DFT results

We ran r²SCAN on Bi4MgO8 in P1 and found that its C45 is -3.2 GPa, its C46 is -1.1 GPa and its C56 is -18.4 GPa.

We ran r²SCAN on Sr2AuIn7 in P4mm and found that its 400–700 nm absorption cross section per volume of a sphere in water in the small-particle limit is 12 μm²/μm³ and its 700–1350 nm absorption cross section per volume of a sphere in water in the small-particle limit is 4.5 μm²/μm³.